Simulation summary

zinc sulfate (F4̄3m, no. 216) was studied in PBE, where its unit-cell volume (24 atoms) equals 491.9 Å³. Within PBEsol+SOC, face-centered cubic tin is found to have a unit-cell volume of 106.0 Å³ and a number of atoms in the cell of 4.